Simulation summary

Compound  Space group  Functional  Result
Ba₂CuZn₂P₃  P6₃/mmc, #194  r2SCAN  mean Bader charge (Ba) 1.31 e; mean Bader charge (Cu) -0.01 e; mean Bader charge (Zn) 0.62 e; mean Bader charge (P) -1.28 e
K₇Cu₃O₈  P1̄, #2  r2SCAN  mean Bader charge (K) 0.82 e; mean Bader charge (Cu) 1.16 e; mean Bader charge (O) -1.15 e
K3Ta2AsS11  Cc  r2SCAN  mean Bader charge (K) 0.86 e; mean Bader charge (Ta) 2.11 e; mean Bader charge (As) 0.78 e; mean Bader charge (S) -0.69 e
ZrMoB₃  Cmcm, #63  r2SCAN  mean Bader charge (Zr) 1.68 e; mean Bader charge (Mo) 0.74 e; mean Bader charge (B) -0.81 e
K₃In(AsO₄)₂  C2/m, #12  r2SCAN  mean Bader charge (K) 0.87 e; mean Bader charge (In) 2.09 e; mean Bader charge (As) 2.79 e; mean Bader charge (O) -1.28 e
Ti3CuIn  C2/m  r2SCAN  mean Bader charge (Ti) 0.66 e; mean Bader charge (Cu) -1.15 e; mean Bader charge (In) -0.83 e
Ni₃Sn(PO₄)₄  Pm, #6  r2SCAN+U  mean Bader charge (Ni) 1.51 e; mean Bader charge (Sn) 2.69 e; mean Bader charge (P) 3.87 e; mean Bader charge (O) -1.42 e
Th₂Fe₁₇  R3̄m, #166  r2SCAN  mean Bader charge (Th) 1.58 e; mean Bader charge (Fe) -0.19 e
NbMo₈  I4/mmm, #139  r2SCAN  mean Bader charge (Nb) 0.65 e; mean Bader charge (Mo) -0.08 e
Ba₈SbP₄  C2/m, #12  r2SCAN+rVV10  mean Bader charge (Ba) 1.21 e; mean Bader charge (Sb) -2.04 e; mean Bader charge (P) -1.92 e
ErPS₄  I4₁/acd, #142  r2SCAN  mean Bader charge (Er) 2.02 e; mean Bader charge (P) 1.69 e; mean Bader charge (S) -0.93 e
Cs₂RbIF₆  P1̄, #2  r2SCAN  mean Bader charge (Cs) 0.90 e; mean Bader charge (Rb) 0.91 e; mean Bader charge (I) 1.88 e; mean Bader charge (F) -0.77 e
CrSb2  Pnnm  r2SCAN  mean Bader charge (Cr) 0.74 e; mean Bader charge (Sb) -0.37 e
V₂FePd₆  Fmmm, #69  r2SCAN  mean Bader charge (V) 1.13 e; mean Bader charge (Fe) 0.49 e; mean Bader charge (Pd) -0.46 e
BiGaIr₂S₆  P2₁/m, #11  r2SCAN  mean Bader charge (Bi) 1.31 e; mean Bader charge (Ga) 1.26 e; mean Bader charge (Ir) 0.60 e; mean Bader charge (S) -0.63 e
CoSn  Pnma, #62  r2SCAN  mean Bader charge (Co) -0.21 e; mean Bader charge (Sn) 0.21 e